| Crystal | Symmetry | System | Functional | Remark | Result |
|---|---|---|---|---|---|
| Cu2HfTe3 | C2/m | holes | HSE06 + SOC | - | highest power factor over relaxation time (with a coefficient of at least 100 microvolt per K, 300 K) 3.0 ×10¹⁰ W/(m K² s); highest power factor over relaxation time (with a coefficient of at least 100 microvolt per K, 600 K) 7.7 ×10¹⁰ W/(m K² s); highest power factor over relaxation time (with a coefficient of at least 100 microvolt per K, 900 K) 17 ×10¹⁰ W/(m K² s) |
| monoclinic Y2Mo4O15 | P2_1/c | hole transport | r2SCAN + SOC | The holes are so heavy that they may hop rather than move in bands, which the calculation assumes | highest power factor over relaxation time (300 K) 4.4 ×10¹⁰ W/(m K² s) |
| orthorhombic AgMg2F5 | Cmcm | hole transport | r2SCAN + SOC | - | highest power factor over relaxation time (300 K) 15 ×10¹⁰ W/(m K² s); highest power factor over relaxation time (600 K) 23 ×10¹⁰ W/(m K² s); highest power factor over relaxation time (900 K) 26 ×10¹⁰ W/(m K² s) |
| monoclinic HgCd5O6 | C2/m | hole transport | r2SCAN + SOC | The undoped crystal's own electrons and holes change the coefficient by 10 μV/K or more up to 10²¹ per cm³ at 300 K, up to 10²¹ at 600 K and up to 10²¹ at 900 K, and the second set's often at heavier doping and lower temperature too. Those values hang on the overlap, and on giving electrons and holes the same relaxation time. r2SCAN can close a real gap | highest power factor over relaxation time (300 K) 24 ×10¹⁰ W/(m K² s); highest power factor over relaxation time (600 K) 35 ×10¹⁰ W/(m K² s); highest power factor over relaxation time (900 K) 34 ×10¹⁰ W/(m K² s) |